Formula	Theory	Valence band lineup (MgAl2O4 measured from MoSe2) [eV]	Conduction band lineup (MgAl2O4 measured from MoSe2) [eV]
Fd-3m MgAl2O4(111) on P63/mmc MoSe2(0001)	r2SCAN+rVV10 with HSE06 band edges	-0.49	5.38